r²SCAN+rVV10 predicts that cubic hafnium oxide (110)/nickel(110) (remark: it rests on a soft mode; this method missed its lab check) has a film k-value (static, out-of-plane) of 32.5. r²SCAN+rVV10 gives magnesium oxide (100)/iridium oxide (110) (remark: this method missed its lab check) a film k-value (static, out-of-plane) of 9.84.